Calculated properties

According to r²SCAN, Sr2NbN3 [#15] (-1% equibiaxial strain in (001)) has a volume of 17.5 Å³ per atom.
According to r²SCAN, Ni3PtSi4 [#11] has a magnetic moment of 0.00 μB per atom.
According to r²SCAN + spin-orbit coupling, electron transport in NbO2I [#62] (remark: The undoped crystal's own electrons and holes change the coefficient by 10 μV/K or more up to 10¹⁸ per cm³ at 900 K, and the second set's often at heavier doping and lower temperature too. Those values hang on the gap, and on giving electrons and holes the same relaxation time. r2SCAN usually makes a gap too narrow. HSE06 gives these bands a gap of 1.67 eV) has a Seebeck coefficient at 900 K (doping 1e+18 per cm³) of -629 μV/K, a Seebeck coefficient at 900 K (doping 1e+19 per cm³) of -520 μV/K, a Seebeck coefficient at 900 K (doping 1e+20 per cm³) of -330 μV/K and a Seebeck coefficient at 900 K (doping 1e+21 per cm³) of -168 μV/K.
According to PBEsol+DMFT, a neutral Nb vacancy (next to 12 Mn, 3 Nb and 1 Si) in Nb3Mn8Si [P3m1] (36-atom cell) has a largest lasting moment of a d shell in the paramagnet of 1.437 μB and a largest instantaneous moment of a d shell of 2.471 μB.
According to r²SCAN, CaSiN2 [I-42d] has a hole self-trapping energy of 0.30 eV and a depth of the self-trapped hole's level of 1.11 eV.
At the r²SCAN level, La4O4Se2S [Amm2] shows a static dielectric constant of 24.0.
At the HSE level, CsZn2HP2O8 [Cmce] shows an electronic permittivity of 2.45, a refractive index of 1.56, a birefringence of 0.019, a reflectance below the gap of 0.048 and an electronic polarisability of 15.9 Å³ per formula unit.
According to HSE, LiPbRu2O8 [#12] has a calculated gap of one spin of 2.33 eV.
At the r²SCAN+rVV10 level, TiAlN2(001) [rock salt (100)] on top of monoclinic MoO2(010) shows a work of separation of 2.59 J/m², a shortest distance across of 1.84 Å and a contact potential of -4.53 eV.
According to r²SCAN, MgZrMn2Ge2 [#99] has a plasma frequency of 0.96 eV, a rms Fermi velocity of 1.61 ×10⁵ m/s, a resistivity times mean free path of 96.0 ×10⁻¹⁶ Ω m², a lowest plasma frequency of 0.96 eV, a highest plasma frequency of 0.97 eV and a resistivity times mean free path along best axis of 94.8 ×10⁻¹⁶ Ω m².
According to r²SCAN, Sr2SnSe4 [#40] has a bulk modulus of 30 GPa.
According to r²SCAN shifted to the HSE06 gap, Ca2AgRuO6 [R3] has a refractive index at 589 nm (across c) of 1.64 and a refractive index at 589 nm (along c) of 1.11.